DFT results

SevenNet-l3i5 (machine-learned potential) gives Sr3Ga3Ge2SbO14 in P321, #150 (-1.5% biaxial strain in the (0001) plane) an elastic strain energy of 3.029 meV per atom and a mean in-plane stress (negative in compression) of -2.348 GPa.
r2SCAN+rVV10 gives Sc2CoCuSn2 in P3m1, #156 a net magnetic moment μ of 0.00 μB per atom.
r2SCAN + spin-orbit coupling gives n-type carriers in SrCaZnAsP in Cmc21, #36 a highest power factor normalised by the relaxation time at 300 K of 4.6 ×10¹⁰ W/(m K² s), a highest power factor normalised by the relaxation time at 600 K of 14 ×10¹⁰ W/(m K² s) and a highest power factor normalised by the relaxation time at 900 K of 25 ×10¹⁰ W/(m K² s).
r2SCAN gives La2MgTiO6 in R-3, #148 a principal component of the electric field gradient at the oxygen site of 1.41 ×10²¹ V/m², an asymmetry parameter of the electric field gradient at O of 0.24, an O NQCC (absolute value) of 0.873 MHz and a highest-frequency O NQR line of 0.259 MHz.
r2SCAN+rVV10 predicts that Pm-3m LaSn3(111) on R-3m Bi2GeTe4(0001) (remark: this method failed a lab check: work of separation) has a work of separation per unit area of 0.50 J/m2.
r2SCAN gives CoIr3 in Imm2 a Fermi-level DOS projected onto Co 3d orbitals (per eV per Co atom) of 0.98 and a Fermi-level DOS projected onto Ir 5d orbitals (per eV per Ir atom) of 0.56.
r2SCAN predicts that La2CuTiS5 in Cmc21, #36 has a shear modulus of 42.2 GPa, an elastic modulus of 108 GPa, a Poisson's ratio ν of 0.28, a volumetric mass density of 4.91 g/cm³, a bulk modulus under hydrostatic loading of 79.0 GPa and an A^U of 0.23.
r2SCAN+rVV10 with HSE06 band edges predicts that a Rh(001) coating on β-gallia-structured Al2O3(100) has a ΦBn of 2.92 eV.
r2SCAN+rVV10 gives KInThBr6 in P-31c an average Bader volume of K of 22.6 Å³, an average Bader volume of In of 32.1 Å³, an average Bader volume of Th of 21.3 Å³ and an average Bader volume of Br of 43.7 Å³.
r2SCAN gives Ag3Sc3SnSe8 in R-3m, #166 a perceptual lightness L* of 64, a CIELAB a* of -1, a CIELAB b* of -1 and a metric chroma C*ab of 2.
PBEsol gives δ-Lu6UO12 an E_f of -3.55 eV atom⁻¹.
r2SCAN gives TaNbAu4 in Cmmm an unscreened Drude plasma energy of 6.81 eV, a lowest of the three principal unscreened plasma energies of 5.62 eV, an energy of the lowest plasmon mode of 12.84 eV, a −ε1/ε2 at 633 nm of 0.80, an αs (opaque sample) of 32 % and a visible light transmittance of a 10 nm film of 37 %.
r2SCAN+rVV10 gives Ba2CaO2I2 in I4/mmm, #139 an energy above hull (E_hull) of 70 meV per atom, a cohesion energy of 4.84 eV atom⁻¹, a volumetric mass density of 5.32 g/cm³ and an E_form (SOC) of -2.649 eV atom⁻¹.
r2SCAN+rVV10 with HSE06 band edges gives the H interstitial in Sr3Si2As4 in C2/c, #15 (in the growth that favours it most) a formation energy in the +1 charge state with the Fermi level at the valence band maximum of 0.55 eV and a formation energy in the -1 charge state with the Fermi level at the valence band maximum of 2.48 eV.
r2SCAN with HSE06 band edges predicts that a Hf-on-Ba antisite defect in BaHf(BO3)2 in R-3c, #167 has an emission bandwidth at 300 K for hole capture by a center of charge +1 of 0.76 eV.
r2SCAN+rVV10 predicts that Cs2PuO2Cl4 in C2/m, #12 has a hole effective mass along b of 1.9 mₑ, a m* of holes at 33° from the normal to (001) of 4.1 mₑ and a mh at 33° to [100] of 8.2 mₑ.
As measured, Zn3P2 (P42/nmc) has a = 8.09, c = 11.45 Å (tetragonal). r2SCAN0 gives alpha-Zn3P2 in P42/nmc, #137 a lattice parameter a of 8.046 angstrom and a lattice constant c of 11.346 angstrom.
PBEsol predicts that Li3PSe4 in Pmn21, #31 has a calculated minimum direct band gap of 1.903 eV.
vdW-DF2 predicts that TiWGe in I4mm, #107 has a volume per atom of 16.8 Å³ per atom.
r2SCAN+rVV10 predicts that ordered W0.5Mo0.5TeS in P-6m2, #187 has a 1D u_rms(W) at 0 K of 0.028 angstrom, a 1D u_rms(Mo) at 0 K of 0.033 angstrom, a 1D u_rms(Te) at 0 K of 0.033 angstrom and a 1D u_rms(S) at 0 K of 0.045 angstrom.
r2SCAN gives LiHoS2 in R-3m, #166 an electron band mass of 0.47 mₑ.
r2SCAN gives Pr2Co3OsGe4 in P-4m2, #115 an E_f of -0.51 eV atom⁻¹.
r2SCAN predicts that LaCu3 in R-3m, #166 has an E_f of -0.14 eV atom⁻¹.
r2SCAN gives InNbO4 in P2/c, #13 a Fröhlich coupling constant αh of 3.2 and a dimensionless Fröhlich coupling strength for conduction electrons of 2.4.
PBEsol gives SrTiN2O8 in C2/c, #15 (-3.6% biaxial strain in the (100) plane, other dimensions held) a calculated bandgap of 2.28 eV.
M05-2X predicts that C52H62Si2 in P-1, #2 (at 3 GPa) has a calculated bandgap of 2.34 eV.
r2SCAN gives BeZn4Se5 in I-4 (on the lattice of BeCd4Se5) an electron band mass of 0.12 mₑ.
PBEsol gives MoIr3Al2 in P4/mmm, #123 a DOS within ~0.2 eV of EF of 0.310 states/eV per atom, a Hill-averaged shear modulus GH of 151.8 GPa, an E_Hill of 384.6 GPa, an elastic stiffness coefficient c11 of 505.1 GPa, an elastic stiffness coefficient c12 of 135.1 GPa and an elastic stiffness coefficient c13 of 207.7 GPa.
r2SCAN + spin-orbit coupling gives positive charge carriers (holes) in Ba3ZrTi2O9 in P-3m1, #164 a highest power factor normalised by the relaxation time at 300 K of 35 ×10¹⁰ W/(m K² s), a highest power factor normalised by the relaxation time at 600 K of 59 ×10¹⁰ W/(m K² s) and a highest power factor normalised by the relaxation time at 900 K of 72 ×10¹⁰ W/(m K² s).
r2SCAN gives TiNbSn4 in I4/mcm, #140 a principal component of the electric field gradient at the titanium site of -7.52 ×10²¹ V/m², an asymmetry parameter of the electric field gradient at Ti of 0.00, a Ti NQCC (absolute value) of 44.9 MHz, a highest-frequency Ti NQR line of 9.62 MHz, a principal component of the electric field gradient at the niobium site of -5.00 ×10²¹ V/m² and an asymmetry parameter of the electric field gradient at Nb of 0.00.
r2SCAN gives CoZnGa in Pmmm, #47 a volumetric mass density of 7.31 g/cm³.
r2SCAN predicts that Mo3CoPtN in P213, #198 has a g(EF) of 0.72 per eV per atom.